SevenNet-0 (machine-learned potential) gives ordered In0.75Ga0.25N [Pm, monoclinic] a unit-cell volume (8 atoms) of 119.6 Å³.
GFN1-xTB (tight binding) predicts that B3N2As [R32, rhombohedral] (remark: doubtful: it relaxed to a cell whose proportions differ from the given one's by over 8%) has a unit-cell volume (hexagonal axes) of 433.2 Å³ and a number of atoms in the cell of 36.
DFT-PBEsol gives α-BIBO a unit-cell volume (20 atoms) of 231.8 Å³.
r²SCAN+rVV10 predicts that Na2Ni3Ge4 [P-3m1, trigonal] has a unit-cell volume of 164.2 Å³ and a number of atoms in the cell of 9.
r²SCAN+rVV10 predicts that K6Si2OS6 [P21/c, monoclinic] has a unit-cell volume of 773.1 Å³ and a number of atoms in the cell of 30.
DFT-HSE06 predicts that BaCuGe3 [Fmm2, orthorhombic] has a unit-cell volume of 425.3 Å³, a number of atoms in the cell of 20 and a volume per atom of 21.26 Å³.
DFT-r2SCAN predicts that YThSi2 [Pmma, orthorhombic] has a unit-cell volume of 185.8 Å³ and a number of atoms in the cell of 8.
DFT-r2SCAN predicts that ScZrPt [Pnma, orthorhombic] has a unit-cell volume of 244.8 Å³ and a number of formula units Z of 4.
DFT-r2SCAN gives Ag2ZnSiO4 [P21, monoclinic] a unit-cell volume of 210.1 Å³ and a number of atoms in the cell of 16.
BLYP predicts that rhombohedral Ba2BiTaO6 has a unit-cell volume (hexagonal axes, 30 atoms) of 507.2 Å³.
SevenNet-0 (machine-learned potential) gives NiZnTe2 [R3m, rhombohedral] a unit-cell volume (hexagonal axes) of 314.7 Å³ and a number of atoms in the cell of 12.
SevenNet-l3i5 (machine-learned potential) predicts that plumbous sulfate (PbSO4) [Pmn21, orthorhombic] has a unit-cell volume (Z = 2) of 189.6 Å³.
DFT-PBEsol predicts that CdHgBe2Te4 [P3m1, trigonal] has a unit-cell volume of 222.9 Å³ and a number of formula units Z of 1.
SevenNet-l3i5 (machine-learned potential) predicts that AgCuO4 [Imma, orthorhombic] (remark: doubtful: it relaxed to a cell whose proportions differ from the given one's by over 8%) has a unit-cell volume of 333.0 Å³, a number of formula units Z of 4 and a volume per atom of 13.87 Å³.
r²SCAN+rVV10 gives C20H8NiS12 [P-1, triclinic] a unit-cell volume (Z = 1) of 569.5 Å³ and a volume per atom of 13.89 Å³.
DFT-PBEsol gives KLi4NbO5 [P-1, triclinic] a unit-cell volume of 237.6 Å³, a number of formula units Z of 2 and a volume per atom of 10.80 Å³.
DFT-PBEsol predicts that Ti2NbHgB4 [P-6m2, hexagonal] has a unit-cell volume (8 atoms) of 89.52 Å³.
DFT-r2SCAN predicts that CrSnO(BO3) [Pnma, orthorhombic] has a unit-cell volume (28 atoms) of 335.2 Å³ and a volume per atom of 11.97 Å³.
Tersoff (force field) gives disilicon carbide (Si2C) [Imm2, orthorhombic] a unit-cell volume of 151.2 Å³ and a number of atoms in the cell of 12.
DFT-r2SCAN predicts that CdInSbTe [Pmn21, orthorhombic] has a unit-cell volume (8 atoms) of 282.2 Å³.
HISS predicts that α-PbO2-type germanium(IV) oxide [Pbcn, orthorhombic] has a unit-cell volume (12 atoms) of 106.9 Å³.
GFN1-xTB (tight binding) predicts that Al3P2As [Imm2, orthorhombic] has a unit-cell volume of 257.1 Å³ and a number of formula units Z of 2.
rev-vdW-DF2 gives Sn4C3Ge [P3m1, trigonal] a unit-cell volume (8 atoms) of 152.2 Å³.
DFT-PBEsol predicts that Ti3Mo2Si3C8 [P3m1, trigonal] has a unit-cell volume of 189.4 Å³, a number of atoms in the cell of 16 and a volume per atom of 11.84 Å³.